{"formula": "LiBa2Ag3S4", "sg": "Cm, monoclinic", "xc": "r2SCAN+rVV10", "total spin moment [μB/formula unit]": 0.00}
{"formula": "CuZnRuO4", "sg": "Imma", "xc": "r2SCAN+U", "total magnetic moment per formula unit [μB]": 2.00}
{"formula": "SnGe2Si", "sg": "I-42d", "xc": "DFT (PBEsol)", "magnetic moment [μB per formula unit]": 0.00}
{"formula": "BaGdAgTe3", "sg": "Cmcm, orthorhombic", "xc": "r2SCAN meta-GGA", "remark": "the magnetic order is undecided", "total magnetic moment per formula unit [μB]": 0.00}
{"formula": "Al3AsP2", "sg": "Cmc21", "xc": "r2SCAN+rVV10", "magnetic moment [μB per formula unit]": 0.00}
{"formula": "CaScO3", "sg": "Pnma, orthorhombic", "xc": "r2SCAN meta-GGA", "magnetic moment [μB/formula unit]": 0.00}
{"formula": "Sr2Ca", "sg": "Cmcm", "xc": "r2SCAN meta-GGA", "net magnetic moment [μB per formula unit]": 0.01}
{"formula": "Ba3GaGe3", "sg": "Imm2", "xc": "r2SCAN meta-GGA", "total magnetic moment [μB per formula unit]": 0.00}
{"formula": "GaVSe4", "sg": "P-1, triclinic", "xc": "r2SCAN meta-GGA", "remark": "doubtful: this method may have relaxed the cell to another structure than the given one; another spin order may be lower", "total magnetic moment [μB per formula unit]": 1.02}
{"formula": "HfVO4", "sg": "F222, orthorhombic", "xc": "DFT (PBEsol)", "remark": "another spin order may be lower", "total magnetic moment [μB per formula unit]": 0.99}
{"formula": "EuH2SiO4", "sg": "I-42d, tetragonal", "xc": "r2SCAN meta-GGA", "total magnetic moment [μB/formula unit]": 7.00}
{"formula": "NaTl", "sg": "P63/mmc", "xc": "r2SCAN meta-GGA", "magnetic moment per formula unit [μB]": 0.00}
{"formula": "orthorhombic CaVO3", "sg": "Pnma", "xc": "r2SCAN+U+rVV10", "total magnetic moment per formula unit [Bohr magnetons]": 0.00}
{"formula": "K4Li6O5", "sg": "I4/mmm", "xc": "r2SCAN meta-GGA", "magnetic moment [μB/formula unit]": 0.00}
{"formula": "Zn2BeS3", "sg": "Cmc21, orthorhombic", "xc": "r2SCAN+rVV10", "net moment per formula unit [μB]": 0.00}
{"formula": "L12 Pt3Ni", "xc": "DFT-LDA", "remark": "other calculations of this phase find no net moment", "net moment [μB/formula unit]": 0.82}